Simulation summary

| compound | symmetry | theory | E above hull [meV atom⁻¹] | cohesive energy E_c [eV atom⁻¹] | DOS(E_F) [per eV per atom] | Sommerfeld constant without mass enhancement [mJ/(mol K²)] | theoretical density [g/cm3] | spin-orbit-corrected formation energy per atom [eV atom⁻¹] |
|---|---|---|---|---|---|---|---|---|
| NaCu2SnF8 | Cmmm | r²SCAN | 78 | 3.87 | 0.31 | 8.8 | 4.40 | -2.272 |